Within r²SCAN, Hf5Mo2 (I4/mmm) is found to have a unit cell volume (14 atoms) of 283.6 Å³.